{"formula": "Zr₃Cu₂", "sg": "#123", "xc": "r2SCAN", "energy above hull [meV/atom]": 49, "cohesive energy [eV/atom]": 5.07, "states at Fermi level [per eV per atom]": 0.64, "unenhanced Sommerfeld coefficient [mJ/(mol K²)]": 7.55, "density [g/cm³]": 7.18}